At the r²SCAN shifted to the HSE06 gap level, Ba2BiV2O7(PO4) (P21/c) shows a refractive index for 589 nm light polarised parallel to the b-axis of 1.97, a n (E ∥ c, λ = 589 nm) of 2.03 and a refractive index along a* (λ = 589 nm) of 2.07. According to r²SCAN+rVV10 shifted to the HSE06 gap, TlNbOI4 (C2) has a 589 nm refractive index for polarization 25° off the c-axis of 2.48, a refractive index at 589 nm in a direction 41° from the a axis of 2.90 and a refractive index for 589 nm light polarised parallel to the b-axis of 2.79. According to r²SCAN+rVV10 shifted to the HSE06 gap, orthorhombic Ag1 K2 S4 V1 (Fddd) has an index of refraction along a at a wavelength of 589 nm of 2.64, a refractive index for 589 nm light polarised parallel to the b-axis of 2.54 and a n (E ∥ c, λ = 589 nm) of 2.46. At the r²SCAN shifted to the HSE06 gap level, rhombohedral As1 Bi3 O7 (R3m) shows a n⊥c (λ = 589 nm) of 2.24 and a n (E ∥ c, λ = 589 nm) of 2.33.